Simulation summary

DFT (r2SCAN) gives Pr2Te4O11 [C2/c] (at 600 K) a cutoff frequency for 50% of the phonon heat transport of 38 cm-1 and a cutoff frequency for 90% of the phonon heat transport of 172 cm-1. DFT (r2SCAN) gives ZrS2 [Fd-3m] (at 300 K) a cutoff frequency for 50% of the phonon heat transport of 41 cm-1 and a cutoff frequency for 90% of the phonon heat transport of 83 cm-1. DFT (r2SCAN) predicts that Ba2P2TeO9 [P-1] (at 300 K) has a cutoff frequency for 50% of the phonon heat transport of 37 cm-1 and a cutoff frequency for 90% of the phonon heat transport of 118 cm-1. r2SCAN+U predicts that TiTa2O6 [P42/mnm] (at 300 K) has a cutoff frequency for 50% of the phonon heat transport of 77 cm-1 and a cutoff frequency for 90% of the phonon heat transport of 232 cm-1. DFT (r2SCAN) predicts that NaLiS [P4/nmm, no. 129] (temperature: 300 K) has a cutoff frequency for 50% of the phonon heat transport of 101 cm-1 and a cutoff frequency for 90% of the phonon heat transport of 218 cm-1. r2SCAN+rVV10 predicts that Ga₂Te₅ [C2/m, no. 12] (temperature: 600 K) has a cutoff frequency for 50% of the phonon heat transport of 32 cm-1 and a cutoff frequency for 90% of the phonon heat transport of 85 cm-1. r2SCAN+rVV10 gives CaGeSe2 [Pmn21] (at 300 K) a cutoff frequency for 50% of the phonon heat transport of 92 cm-1 and a cutoff frequency for 90% of the phonon heat transport of 199 cm-1. DFT (r2SCAN) gives Lu₂MgS₄ [Fd3̄m, no. 227] (temperature: 300 K) a cutoff frequency for 50% of the phonon heat transport of 37 cm-1 and a cutoff frequency for 90% of the phonon heat transport of 83 cm-1.